DFT results

Calculations on WPdSi [#62] with DFT-PBE yield a conventional cell volume of 177.1 Å³ and a number of formula units Z of 4.

Calculations on Nb5Pd [Cmmm] with optPBE-vdW yield a unit cell volume (Z = 2) of 211.9 Å³.